Calculated properties

At the r2SCAN+rVV10 level, La<sub>8</sub>SnBi<sub>3</sub>Te<sub>4</sub> in R-3m shows a stiffness matrix element C<sub>11</sub> of 95.4 GPa, a stiffness matrix element C<sub>12</sub> of 29.2 GPa, a stiffness matrix element C<sub>13</sub> of 43.4 GPa, a stiffness matrix element C<sub>33</sub> of 76.9 GPa, a stiffness matrix element C<sub>44</sub> of 47.7 GPa and a stiffness matrix element C<sub>14</sub> of -21.1 GPa.